First-principles data

- Ta4NbW4 (space group I4/mmm): DFT (r2SCAN) calculated band gap 0.00 eV
- AgCu2NbSe4 (space group P-42m): r²SCAN+rVV10 mean Bader charge on silver atoms 0.25 e, mean Bader charge on copper atoms 0.35 e, mean Bader charge on niobium atoms 1.56 e, mean Bader charge on selenium atoms -0.63 e
- Mg3Zn3As4 (space group Cm): hybrid DFT (HSE06) calculated lowest direct bandgap 1.01 eV, calculated band-gap energy (incl. SOC) 0.95 eV
- Al$_5$As$_3$Se$_3$ (space group No. 25): PBEsol+D3(BJ) heat of formation -0.52 eV/atom